Q: What does GGA-PBEsol give for monoclinic Ag3Sb11 [Cm, no. 8]?
A: The hole mass (harmonic mean over directions) is 0.344 m_e, the shear modulus (Hill average) is 11.54 GPa, the Young's modulus (Hill average) is 30.79 GPa, the Poisson's ratio (Hill average) is 0.334 and the longitudinal speed of sound in a polycrystal is 2.747 km/s.

Q: What does r²SCAN give for monoclinic CdCu2GeTeS3 [Cm, no. 8]?
A: The bulk over shear modulus is 2.54, the longitudinal sound speed is 4.52 km/s, the transverse sound speed is 2.30 km/s, the mean sound speed is 2.57 km/s, the Debye temperature is 274 K and the minimum lattice thermal conductivity is 0.65 W/(m K).

Task: estimate the r²SCAN result for rhombohedral CaK2P2O6 [R-3m, no. 166].
Answer: energy of formation -2.66 eV per atom

Q: What does r2SCAN + SOC give for Hg3BeS4 [I-42m] (remark: The undoped crystal's own electrons and holes change the coefficient by 10 μV/K or more up to 10¹⁸ per cm³ at 900 K, and the second set's often at heavier doping and lower temperature too. Those values hang on the gap, and on giving electrons and holes the same relaxation time. r2SCAN usually makes a gap too narrow. HSE06 gives these bands a gap of 1.38 eV)?
A: The undoped conductivity over relaxation time (a, 600 K) is 0.0027 ×10¹⁸ per Ω m s, the undoped conductivity over relaxation time (a, 900 K) is 0.066 ×10¹⁸ per Ω m s, the undoped conductivity over relaxation time (c, 600 K) is 0.0024 ×10¹⁸ per Ω m s and the undoped conductivity over relaxation time (c, 900 K) is 0.059 ×10¹⁸ per Ω m s.

Task: estimate the r²SCAN result for cubic Nb3Hf3N [Fd-3m, no. 227].
Answer: elongation of the equilibrium shape 1, flatness of the equilibrium shape 1, share of the equilibrium shape on its main form of face 42 %, mean surface energy of the equilibrium shape 1.999 J/m², formation energy of a 5 nm particle -0.252 eV per atom and sphericity of the equilibrium shape 0.96

Task: estimate the r²SCAN result for tetragonal Ru5V4Si [P4/mmm, no. 123].
Answer: mean field temperature 405 K and Curie Weiss temperature 405 K

Q: What does r²SCAN give for tetragonal GaPtV2 [P4/mmm, no. 123]?
A: The density of states within about 0.2 eV of the Fermi level is 0.962 states/eV per atom, the mean Fermi velocity is 3.346 10⁵ m/s, the Drude plasma energy (mean over directions) is 5.198 eV, the Drude plasma energy (in the basal plane) is 5.687 eV, the Drude plasma energy (along c) is 4.048 eV and the resistivity times mean free path, ρλ (mean over directions) is 7.337 10⁻¹⁶ Ω m².

Task: estimate the MEAM (force field) result for MoPt2 [Immm] (+0.8% biaxial strain in the (100) plane).
Answer: lowest optical phonon at the zone centre (negative if imaginary) 77.16 cm⁻¹

Q: What does r2SCAN with HSE06 band edges give for CuSe2 on Si(001) (remark: this method failed its lab check)?
A: The electron barrier is 0.00 eV and the hole barrier is 1.12 eV.

Task: estimate the HSE06+D3 result for trigonal Be2Li4As2S [P-3m1, no. 164].
Answer: calculated band gap 1.58 eV

Task: estimate the r2SCAN+U result for ErMnO3 [Pnma].
Answer: density 8.07 g/cm³ and energy above competing phases 21 meV/atom
In experiments on ErMnO3 (hexagonal, P63cm), the density is 7.282 g/cm³ (X-ray diffraction).

Q: What does TASK give for monoclinic MgCu2GeS2Se2 [C2, no. 5]?
A: The hole mass (harmonic mean over directions) is 0.594 m_e.

Task: estimate the GGA-PBEsol result for rhombohedral SnIn2ZnO6 [R3, no. 146] (uniaxial strain ε = -2.4% along [0001]).
Answer: volume 11.9 Å³ per atom

Task: estimate the HSE result for trigonal Bi2Pb2Se5 [P-3m1, no. 164].
Answer: calculated least direct gap 0.74 eV

Q: What does r²SCAN give for tetragonal VHfGe [P4/nmm, no. 129]?
A: The volume is 16.4 Å³ per atom.

Task: estimate the r²SCAN result for Ba2Ga2SiO7 [P21].
Answer: field gradient Vzz (Si) -2.59 ×10²¹ V/m² and field gradient's asymmetry (Si) 0.10